When TaScCa2O6(100) surface (P-1) is calculated with r2SCAN (remark: may be polar), the surface energy γ is 1.46 J m⁻².